At the BEEF-vdW level, Ge2SSe2Te (P3m1) shows a cell volume (6 atoms) of 151.8 Å³. At the PET-OMat-S+D3(BJ) (machine-learned potential) level, YScN2 (I41/amd) shows a cell volume of 205.7 Å³, a number of formula units Z of 4 and a volume per atom of 12.85 Å³.